DFT results

Cs3Bi3SnS8 [R-3m] by r²SCAN+rVV10 -> energy above the convex hull 34 meV atom⁻¹, cohesive energy of the solid 3.38 eV/atom, ρ 4.99 g/cm3, formation energy with SOC -0.776 eV/atom
triclinic C14H15N5S [P-1] by r²SCAN+rVV10 -> energy above the convex hull 232 meV atom⁻¹, cohesive energy of the solid 4.84 eV/atom, ρ 1.46 g/cm3
tetragonal rubidium plutonium oxide (Rb2Pu2O5) [P4/mmm] by r²SCAN+U -> energy above the convex hull 122 meV atom⁻¹, ρ 7.23 g/cm3
orthorhombic ZnNiSiO4 [Cmcm] by r²SCAN+U -> energy above the convex hull 35 meV atom⁻¹, ρ 5.05 g/cm3
tetragonal Sr4CuZnW2O12 [P4/m] by r²SCAN+U -> energy above the convex hull 11 meV atom⁻¹, ρ 6.93 g/cm3
triclinic Mg3Fe3(PO4)4 [P1] by r²SCAN+U -> energy above the convex hull 7 meV atom⁻¹, ρ 3.17 g/cm3
trigonal potassium magnesium cobalt hydride (KMgCoH6) [P312] by DFT-r2SCAN -> energy above the convex hull 0.0 meV atom⁻¹, cohesive energy of the solid 2.65 eV/atom, ρ 2.05 g/cm3
triclinic C12H9AgN4O3 [P-1] by r²SCAN+rVV10 -> energy above the convex hull 345 meV atom⁻¹, cohesive energy of the solid 5.05 eV/atom, ρ 2.09 g/cm3